| compound | symmetry | method | result |
|---|---|---|---|
| Au2Cu3NiBi2 | Amm2 | HSE12+SOC | unit cell volume (Z = 2) 279.0 Å³; volume per atom 17.44 Å³ |
| AgHg2InTeSe3 | Cm | hybrid DFT (HSE06) | cell volume V 484.3 Å³; number of atoms in the cell 16 |
| RuPtPd4Si6 | I-42m | DFT (PBEsol) | unit-cell volume (24 atoms) 374.5 Å³ |
| Ra2GdAmO6 | Fm-3m | DFT (r2SCAN) | unit-cell volume (40 atoms) 682.0 Å³ |